half-Heusler TiCoSb, T = 600 K by DFT (r2SCAN) -> cubic forces at classical thermal displacements percent of harmonic 18, four phonon percent of heat carrying phonons scattering 7, tunnelling percent of conductivity 1
MgZrPt2Bi2 [I-42d], T = 600 K by DFT (r2SCAN) -> cubic forces at classical thermal displacements percent of harmonic 23, four phonon percent of heat carrying phonons scattering 13, tunnelling percent of conductivity 6
Cs4Ni3F10 [Cmce], T = 300 K by r²SCAN+U -> cubic forces at classical thermal displacements percent of harmonic 27, four phonon percent of heat carrying phonons scattering 14, tunnelling percent of conductivity 29
TlCuAsO4 [C2/c], T = 300 K by DFT (r2SCAN) -> cubic forces at classical thermal displacements percent of harmonic 17, four phonon percent of heat carrying phonons scattering 20, tunnelling percent of conductivity 21